{"formula": "Co2MnNiB2", "sg": "Fmm2", "xc": "r²SCAN", "volume of the conventional unit cell (Z = 4) [Å³]": 215.8}